First-principles data

- C6H14O2S2 in #2: r2SCAN+rVV10 stiffness matrix element C44 11.6 GPa, stiffness matrix element C55 6.3 GPa, stiffness matrix element C66 8.5 GPa, stiffness matrix element C14 -3.9 GPa, stiffness matrix element C15 1.0 GPa, stiffness matrix element C16 -0.7 GPa
- BaP2 in #7: r2SCAN+rVV10 energy above the ground-state hull 0.0 meV/atom, cohesive energy E_c 4.12 eV atom⁻¹, mass density 4.14 g/cm3
- NaVSe2 in R-3m: r2SCAN meta-GGA 298 K rms displacement ⟨u_c²⟩^(1/2) of sodium atoms 0.127 angstrom, Na RMS displacement ⊥ c at 298 K 0.135 angstrom, 298 K rms displacement ⟨u_c²⟩^(1/2) of vanadium atoms 0.101 angstrom, V RMS displacement ⊥ c at 298 K 0.096 angstrom, 298 K rms displacement ⟨u_c²⟩^(1/2) of selenium atoms 0.094 angstrom, Se RMS displacement ⊥ c at 298 K 0.092 angstrom
- AlPd4La2Si3 in #115: r2SCAN meta-GGA G 46.0 GPa, E-modulus 123 GPa, Poisson's ratio ν 0.34, mass density 7.27 g/cm3, bulk modulus 124 GPa, A^U 0.67
- LaCsGeSe4 in #4: r2SCAN+rVV10 normalized first moment of the occupied Ge 4s projected density of states about the VBM -9.31 eV, Ge 4p orbital occupancy per atom 2.3, Se 4p orbital occupancy per atom 4.6, normalized first moment of the occupied Se 4p projected density of states about the VBM -1.71 eV
- Nb4O5 (101) covered by Pt (100), fit 3: r2SCAN+rVV10 interfacial work of separation 3.62 J/m2, closest atomic contact across the interface 2.43 angstrom, work function of Pt minus that of Nb4O5 2.56 eV
- C5H6O3 in #14: r2SCAN+rVV10 shifted to the HSE06 gap n_∞ 1.60, electronic dielectric constant 2.55, optical constant n at 589 nm 1.61, birefringence Δn at long wavelengths 0.132, optical anisotropy Δn (589 nm) 0.139, ν_d 56
- chalcopyrite AlAgTe2: Meep, on r2SCAN with the gap of HSE06 wire-grid polarization extinction ratio (PER) at 365 nm 16.9 dB, optical transmittance of the wire grid at a wavelength of 365 nm 73 %
- Ca3AlN3 in P63/m: r2SCAN meta-GGA Al 3p orbital occupancy per atom 1.1, normalized first moment of the occupied Al 3p projected density of states about the VBM -2.13 eV, N 2p orbital occupancy per atom 4.7, normalized first moment of the occupied N 2p projected density of states about the VBM -1.23 eV
- ZnTl2I4 in #4: r2SCAN and r2SCAN+rVV10 electronic dielectric constant 4.96, ε_0 − ε_∞ 7.21, real part of the refractive index 2.23, refractive index anisotropy (Δn) 0.055, sub-bandgap reflectance 0.144, α_e 36.8 Å³ per formula unit
- Sc3PTe in #11: r2SCAN meta-GGA stiffness matrix element C11 133 GPa, stiffness matrix element C12 63.1 GPa, stiffness matrix element C13 52.2 GPa, stiffness matrix element C22 141 GPa, stiffness matrix element C23 48.7 GPa, stiffness matrix element C33 120 GPa
- AgK3Te4 in #71: r2SCAN+rVV10 minimum Ag–Te interatomic distance 2.75 angstrom, minimum K–Te interatomic distance 3.47 angstrom
- BiGaNi2Zr2 in #122: r2SCAN shifted to the HSE06 gap + SOC calculated offset of the absorption onset above the band gap 0.28 eV, direct absorption edge (α = 10 μm⁻¹) 1.29 eV, direct optical absorption coefficient α at λ = 589 nm 45 per μm, η_max of an ideal 0.5 μm thick solar cell (direct transitions only) 15.4 %
- AgP15 in P-1, Ge on P's site, site 2i at 0.37 0.55 0.63, in the growth that favours it most: r2SCAN+rVV10 with HSE06 band edges formation energy (E_F = E_g/2) 0.41 eV
- HfBa2O4 in #139: HSE06 hybrid DFT calculated direct band gap 5.05 eV, calculated SOC-corrected band gap 4.85 eV, calculated E_g^dir (with SOC) 4.98 eV
- C13H13BrN2O5 in #4: r2SCAN+rVV10 mean Bader basin volume V_Bader of C 9.0 Å^3, mean Bader basin volume V_Bader of H 5.8 Å^3, mean Bader basin volume V_Bader of O 15.3 Å^3, mean Bader basin volume V_Bader of N 11.5 Å^3, mean Bader basin volume V_Bader of Br 35.5 Å^3
- γ-AlTi (101): r2SCAN meta-GGA surface energy γ 1.68 J/m2
- ZrCuZn in P-6m2: r2SCAN meta-GGA optical reflectivity R at 450 nm 55 %, optical reflectivity R at 550 nm 66 %, optical reflectivity R at 633 nm 67 %, optical reflectivity R at 650 nm 67 %
- CaKPSe4 in #11: r2SCAN+rVV10 shifted to the HSE06 gap n_∞ 2.25, electronic dielectric constant 5.07, optical constant n at 589 nm 2.38, birefringence Δn at long wavelengths 0.088, optical anisotropy Δn (589 nm) 0.119, direct absorption edge (α = 1 μm⁻¹) 2.92 eV
- Sc3SbO7 in C2221: r2SCAN meta-GGA (remark: signs depend on the cell's orientation) SHG coefficient d14 0.05 pm/V
- Sc3Se2S2 in C2/m: r2SCAN meta-GGA ρ(300 K) for 8 nm × 8 nm wire (r2SCAN, SOC-corrected where applicable) 45.1 μΩ cm, r2SCAN Drude scattering time τ of electrons at 300 K, including any SOC correction 15.2 fs, Ziman resistivity ρ_e-ph at T = 77 K (r²SCAN plus SOC correction, if any) 3.78 μΩ cm, plasma frequency ω_p (r²SCAN, with any spin-orbit correction) 3.13 eV, r2SCAN phonon-limited temperature coefficient of resistivity α at 300 K with any correction for spin-orbit coupling 0.383 % per K, resistivity anisotropy ρ_max/ρ_min (r2SCAN, with any spin-orbit correction) 1.80
- Ga3ZnAg3 in #176: r2SCAN meta-GGA optical reflectivity R at 450 nm 81 %, optical reflectivity R at 550 nm 81 %, optical reflectivity R at 633 nm 82 %, optical reflectivity R at 650 nm 82 %
- Y3LaBaSi3O13 (20-1) in #4: r2SCAN meta-GGA surface ionization potential 5.25 eV
- Zn4Cu3Ru in #123: r2SCAN meta-GGA ħω_p (intraband, unscreened) 4.88 eV, minimum unscreened ħω_p over polarizations 4.73 eV, lowest volume plasmon energy E_p 13.99 eV, Q_LSP (−ε′/ε″) at 633 nm 0.23, total solar absorptance of an opaque surface 36 %, light transmittance τ_v of a 10 nm layer 22 %
- Co2Ni3As2, (010) film, about 11 Å thick (on the ordered crystal's own axes), with Fe for the outermost Co: DFT (PBEsol) DOS within ~0.2 eV of E_F 0.820 states/eV per atom, spin polarization near E_F -12.92 %, maximum spin magnetic moment on a single atom 2.471 μ_B
- CaZn2As2 in P-3m1, Li on Zn's site: HSE06 hybrid DFT acceptor ionization energy (-/0) 0.01 eV, (-/0) CTL below the CBM 1.27 eV
- zircon-type ScVO4 in I41/amd, N on O's site, in the growth that favours it most: r2SCAN with HSE06 band edges (remark: further charges may be stable) formation energy (E_F = E_g/2) 3.54 eV
- PuRbGeS4 in #2: r2SCAN+rVV10 minimum Ge–S interatomic distance 2.19 angstrom, minimum Pu–S interatomic distance 2.83 angstrom, minimum Rb–S interatomic distance 3.27 angstrom
- CuMgSe2O6 in #12: r2SCAN meta-GGA total magnetic moment per atom 0.00 Bohr magnetons per atom
- TaLaBa2O6 in #148: r2SCAN meta-GGA electron DOS effective mass 1.9 m₀, electron effective density of states (Nc) at 300 K 6.4e+19 cm^-3, energy difference between the first and second conduction bands 0.10 eV, hole mass 3.0 m₀, m*_DOS,h 11 m₀, effective valence band density of states (300 K) 9e+20 cm^-3
- amorphous Si52Al35Y13 oxynitride with 15% N: r2SCAN+rVV10 (remark: a learned potential made the glass) ρ 3.13 g/cm3
- Nb2PtGa in Pmmm: r2SCAN meta-GGA optical reflectivity R at 450 nm 56 %, optical reflectivity R at 550 nm 56 %, optical reflectivity R at 633 nm 55 %, optical reflectivity R at 650 nm 55 %